With GGA-PBEsol, we obtain for ZnCaSrTe3 [Cmcm] a volume per atom of 30.5 Å^3/atom.
With r²SCAN, we obtain for Cs2Li2ZnF6 [R-3m] an enthalpy of formation of -2.90 eV atom⁻¹.
With WC, we obtain for La2Co5B4 [Fmmm] a N(E) within ~0.4 eV of EF of 0.492 states/eV per atom.
With r²SCAN, we obtain for Rh6ZnAs4 [P-6m2] an imaginary part of the interband dielectric function at 0.5 eV of 62, an imaginary part of the interband dielectric function at 0.75 eV of 34, an imaginary part of the interband dielectric function at 1 eV of 30, an imaginary part of the interband dielectric function at 1.25 eV of 25, an imaginary part of the interband dielectric function at 1.5 eV of 25 and an imaginary part of the interband dielectric function at 2 eV of 20.